DFT results

FeH2P2O7 [C2/c], at 600 K; r2SCAN+U; polycrystalline lattice thermal conductivity (100 nm grain size): 1.8 W/(m·K); constant-volume heat capacity: 3.09 MJ/(m³ K)